## cubic Y8S7 in Fm-3m, No. 225
DFT-r2SCAN results
ħω_p (intraband, unscreened): 3.23 eV
energy of the lowest-lying plasmon: 12.96 eV
plasmonic figure of merit −ε′/ε″ at 633 nm: 1.2
total solar absorptance of an opaque surface: 33 %
T_vis of a 10 nm film: 56 %
average interband dielectric loss factor ε″ over the 800–2500 nm band: 37

## SrPdSnGe2 in I4mm
DFT-r2SCAN results
ħω_p (intraband, unscreened): 5.49 eV
smallest principal Drude plasma energy ħω_p: 4.35 eV
energy of the lowest-lying plasmon: 13.60 eV
plasmonic figure of merit −ε′/ε″ at 633 nm: 0.11
total solar absorptance of an opaque surface: 40 %
T_vis of a 10 nm film: 30 %

## tetragonal Hf2NbTe2 in I4/mmm, No. 139
r2SCAN+rVV10 results
ħω_p (intraband, unscreened): 3.59 eV
smallest principal Drude plasma energy ħω_p: 1.99 eV
energy of the lowest-lying plasmon: 18.72 eV
total solar absorptance of an opaque surface: 56 %
T_vis of a 10 nm film: 34 %
bandwidth of hyperbolic dispersion: 0.00 eV

## tetragonal Zr4FeRh in I422, No. 97
DFT-r2SCAN results
ħω_p (intraband, unscreened): 2.93 eV
energy of the lowest-lying plasmon: 15.79 eV
plasmonic figure of merit −ε′/ε″ at 633 nm: 0.28
total solar absorptance of an opaque surface: 36 %
T_vis of a 10 nm film: 22 %
bandwidth of hyperbolic dispersion: 0.00 eV

## trigonal La2Au6Ga in P-3m1, No. 164
DFT-r2SCAN results
ħω_p (intraband, unscreened): 4.43 eV
smallest principal Drude plasma energy ħω_p: 4.31 eV
energy of the lowest-lying plasmon: 11.35 eV
plasmonic figure of merit −ε′/ε″ at 633 nm: 0.49
total solar absorptance of an opaque surface: 34 %
T_vis of a 10 nm film: 28 %

## tetragonal MgTaCo2 in P4/mmm, No. 123
DFT-r2SCAN results
ħω_p (intraband, unscreened): 3.47 eV
smallest principal Drude plasma energy ħω_p: 1.96 eV
energy of the lowest-lying plasmon: 17.43 eV
total solar absorptance of an opaque surface: 49 %
T_vis of a 10 nm film: 21 %
bandwidth of hyperbolic dispersion: 0.09 eV

## tetragonal ordered Ba0.5Sr0.5Mg in P4/mmm, No. 123
DFT-r2SCAN results
ħω_p (intraband, unscreened): 3.56 eV
smallest principal Drude plasma energy ħω_p: 3.20 eV
energy of the lowest-lying plasmon: 7.79 eV
plasmonic figure of merit −ε′/ε″ at 633 nm: 0.18
total solar absorptance of an opaque surface: 38 %
T_vis of a 10 nm film: 36 %

## tetragonal Ca4RhP in P4/mmm, No. 123
DFT-r2SCAN results
ħω_p (intraband, unscreened): 3.20 eV
smallest principal Drude plasma energy ħω_p: 2.37 eV
energy of the lowest-lying plasmon: 1.25 eV
width of the transparent region above the plasmon frequency: 0.00 eV
total solar absorptance of an opaque surface: 63 %
T_vis of a 10 nm film: 44 %

## V2AlC in R-3m
DFT-r2SCAN results
ħω_p (intraband, unscreened): 2.82 eV
smallest principal Drude plasma energy ħω_p: 2.15 eV
energy of the lowest-lying plasmon: 18.15 eV
total solar absorptance of an opaque surface: 45 %
T_vis of a 10 nm film: 23 %
bandwidth of hyperbolic dispersion: 0.00 eV

## tetragonal Ca2Ni3AlGe4 in P-4m2, No. 115
DFT-r2SCAN results
ħω_p (intraband, unscreened): 4.85 eV
smallest principal Drude plasma energy ħω_p: 3.79 eV
energy of the lowest-lying plasmon: 15.76 eV
plasmonic figure of merit −ε′/ε″ at 633 nm: 0.28
total solar absorptance of an opaque surface: 42 %
T_vis of a 10 nm film: 45 %

## orthorhombic BaSrZn3 in Cmcm, No. 63
r2SCAN+rVV10 results
ħω_p (intraband, unscreened): 3.61 eV
smallest principal Drude plasma energy ħω_p: 2.49 eV
energy of the lowest-lying plasmon: 9.64 eV
plasmonic figure of merit −ε′/ε″ at 633 nm: 1.3
total solar absorptance of an opaque surface: 32 %
T_vis of a 10 nm film: 47 %

## CoRuZnGe in F-43m
DFT-r2SCAN results
ħω_p (intraband, unscreened): 4.92 eV
energy of the lowest-lying plasmon: 20.47 eV
plasmonic figure of merit −ε′/ε″ at 633 nm: 0.19
total solar absorptance of an opaque surface: 42 %
T_vis of a 10 nm film: 29 %
average interband dielectric loss factor ε″ over the 800–2500 nm band: 29

## orthorhombic Pd5CuZn6 in Cmmm, No. 65
DFT-r2SCAN results
ħω_p (intraband, unscreened): 7.06 eV
smallest principal Drude plasma energy ħω_p: 6.03 eV
plasmonic figure of merit −ε′/ε″ at 633 nm: 1.0
total solar absorptance of an opaque surface: 29 %
T_vis of a 10 nm film: 43 %
bandwidth of hyperbolic dispersion: 0.00 eV

## Ti5FeCo4 in P4/mmm
DFT-r2SCAN results
ħω_p (intraband, unscreened): 4.23 eV
smallest principal Drude plasma energy ħω_p: 4.03 eV
energy of the lowest-lying plasmon: 8.82 eV
total solar absorptance of an opaque surface: 48 %
T_vis of a 10 nm film: 20 %
bandwidth of hyperbolic dispersion: 0.00 eV

## La4Rh2Pd5 in P2/m
DFT-r2SCAN results
ħω_p (intraband, unscreened): 2.82 eV
smallest principal Drude plasma energy ħω_p: 2.63 eV
energy of the lowest-lying plasmon: 10.26 eV
total solar absorptance of an opaque surface: 49 %
T_vis of a 10 nm film: 24 %
bandwidth of hyperbolic dispersion: 0.00 eV

## orthorhombic CuSi in Immm, No. 71
DFT-r2SCAN results
ħω_p (intraband, unscreened): 6.57 eV
smallest principal Drude plasma energy ħω_p: 6.30 eV
plasmonic figure of merit −ε′/ε″ at 633 nm: 0.30
total solar absorptance of an opaque surface: 34 %
T_vis of a 10 nm film: 23 %
bandwidth of hyperbolic dispersion: 0.00 eV

## orthorhombic Ca3Ni2Si7 in Cmmm, No. 65
DFT-r2SCAN results
ħω_p (intraband, unscreened): 4.72 eV
smallest principal Drude plasma energy ħω_p: 2.79 eV
energy of the lowest-lying plasmon: 16.20 eV
plasmonic figure of merit −ε′/ε″ at 633 nm: 0.18
total solar absorptance of an opaque surface: 40 %
T_vis of a 10 nm film: 28 %

## La3SnSb2 in Immm
r2SCAN+rVV10 results
ħω_p (intraband, unscreened): 3.06 eV
smallest principal Drude plasma energy ħω_p: 2.47 eV
energy of the lowest-lying plasmon: 13.47 eV
total solar absorptance of an opaque surface: 60 %
T_vis of a 10 nm film: 45 %
bandwidth of hyperbolic dispersion: 0.00 eV

## tetragonal Zr4PdGa in I422, No. 97
DFT-r2SCAN results
ħω_p (intraband, unscreened): 2.77 eV
smallest principal Drude plasma energy ħω_p: 2.15 eV
energy of the lowest-lying plasmon: 15.95 eV
plasmonic figure of merit −ε′/ε″ at 633 nm: 0.42
total solar absorptance of an opaque surface: 36 %
T_vis of a 10 nm film: 27 %

## hexagonal AgAu3 in P63/mmc, No. 194
DFT-r2SCAN results
ħω_p (intraband, unscreened): 7.73 eV
smallest principal Drude plasma energy ħω_p: 7.40 eV
energy of the lowest-lying plasmon: 22.42 eV
plasmonic figure of merit −ε′/ε″ at 633 nm: 3.7
total solar absorptance of an opaque surface: 19 %
T_vis of a 10 nm film: 54 %

## orthorhombic TiNiRhPt in Pmmm, No. 47
DFT-r2SCAN results
ħω_p (intraband, unscreened): 3.99 eV
smallest principal Drude plasma energy ħω_p: 3.42 eV
energy of the lowest-lying plasmon: 22.36 eV
total solar absorptance of an opaque surface: 38 %
T_vis of a 10 nm film: 7 %
bandwidth of hyperbolic dispersion: 0.00 eV

## trigonal dihafnium nitride (Hf2N) in P-3m1, No. 164
DFT-r2SCAN results
ħω_p (intraband, unscreened): 4.20 eV
smallest principal Drude plasma energy ħω_p: 4.06 eV
energy of the lowest-lying plasmon: 16.81 eV
total solar absorptance of an opaque surface: 53 %
T_vis of a 10 nm film: 33 %
bandwidth of hyperbolic dispersion: 0.00 eV

## tetragonal Cu2SnTe4 in I-42m, No. 121
r2SCAN+rVV10 results
ħω_p (intraband, unscreened): 3.65 eV
smallest principal Drude plasma energy ħω_p: 3.50 eV
energy of the lowest-lying plasmon: 15.70 eV
total solar absorptance of an opaque surface: 56 %
T_vis of a 10 nm film: 62 %
bandwidth of hyperbolic dispersion: 0.00 eV

## tetragonal Pd5Pt4In4 in I4/m, No. 87
DFT-r2SCAN results
ħω_p (intraband, unscreened): 4.78 eV
smallest principal Drude plasma energy ħω_p: 4.17 eV
plasmonic figure of merit −ε′/ε″ at 633 nm: 0.45
total solar absorptance of an opaque surface: 36 %
T_vis of a 10 nm film: 29 %
bandwidth of hyperbolic dispersion: 0.00 eV